At the DFT-r2SCAN level, a (101) slab of Sr2MgRhO6 (#87) (top layer half a layer of Mg, then O) shows a surface energy γ of 1.31 J m-2.